SrRhSi in P4/nmm was studied in r2SCAN+rVV10, where its average Bader volume per Sr atom equals 25.6 Å3, its average Bader volume per Rh atom equals 20.0 Å3 and its average Bader volume per Si atom equals 27.2 Å3.

Vanadium substituting for silver in orthorhombic CsAgCl₂ was studied in r2SCAN+rVV10 with HSE06 band edges (remark: further charges may be stable), where its number of unpaired spins in charge state +2 equals 2, its number of unpaired spins in charge state +1 equals 3 and its number of unpaired spins in charge state 0 equals 4.

CsPbBiTe₃ in P2₁/m was studied in r2SCAN+rVV10, where its electron occupation of the 5p subshell per cesium atom equals 6.0, its occupied Cs 5p band centre relative to the VBM equals -9.03 eV, its electron occupation of the 6s subshell per lead atom equals 1.8, its occupied Pb 6s band centre relative to the VBM equals -8.04 eV, its electron occupation of the 6p subshell per lead atom equals 2.1 and its electron occupation of the 6s subshell per bismuth atom equals 2.0.

MnNi₅Zn₂ in I4/mmm was studied in r2SCAN meta-GGA, where its V/N equals 11.4 Å³/atom.